Computed values

B1 Ca1 O4 Y1 [R32, no. 155] | DFT (r2SCAN) | magnetic moment per atom 0.00 μB/atom
ZnTe with dopant densities of 10^18.3 cm⁻³ for P and 10^17 cm⁻³ for Cl after growth at 625 °C with anion share 0.8 | VASP (PBEsol with hybrid band edges) | log10 hole carrier concentration (cm-3) 18.12 | base-10 logarithm of the equilibrium solubility in cm⁻³ 17.76 | dopant supersaturation 0.197 eV
barium hexafluorostannate (BaSnF6) [R-3, no. 148] | DFT (r2SCAN) | ρ_calc 5.26 g/cm^3 | cohesive energy (E_coh) 4.69 eV atom⁻¹
Hf1 Pd3 [Pm-3m, no. 221] | DFT (PBE) | magnetic moment per atom 0.00 μB/atom
Mo1 W3 [P4/mmm, no. 123] | DFT (PBE) | density of states within about 0.2 eV of the Fermi energy 0.522 states/eV per atom
Mg1 Nb2 O5 [Cmcm, no. 63] | DFT (PBEsol) | enthalpy of formation -2.56 eV atom⁻¹
fluorite-type strontium chloride [Fm-3m, no. 225] | DFT-LDA (remark: without LO-TO splitting) | highest-frequency Γ mode without LO–TO splitting 192 cm^-1
boron oxide (B2O3) [Cc, no. 9] | DFT (r2SCAN) | ρ_calc 2.18 g/cm^3 | signed distance to the hull of all other phases (positive above) 38 meV per atom | cohesive energy (E_coh) 6.69 eV atom⁻¹ [experiment: B2O3 (amorphous): density = 1.8 g/cm³ (ambient conditions); B2O3 (phase not stated): cohesive energy = 3145.7 kJ/mol (298.15 K, enthalpy of atomisation at 298 K)]
Mn2 O8 V3 [C2/m, no. 12] | r²SCAN+U | magnetic moment per atom 1.00 μB/atom
Hg3SnF6 [Pa-3] | DFT (r2SCAN) | calculated EP at the smallest direct gap 1.18 eV
Co1 Fe3 K1 O7 [P3, no. 143] | r²SCAN linear response | magnon band width W_mag (linear-response method) 264 meV | Curie-Weiss temperature from linear response -1503 K | spin-wave speed c from linear-response exchange parameters 55.0 km s⁻¹
K2AuAs [Cmcm] | DFT (PBEsol) (remark: doubtful) | εs 13.2